strontium copper phosphide (SrCu4P2) (R-3m), element: Cu by r2SCAN, with a core hole -> mean Cu 2p3/2 core-level binding energy from core-hole calculations 933.28 eV, span of 2p3/2 XPS binding energies over all copper sites 0.18 eV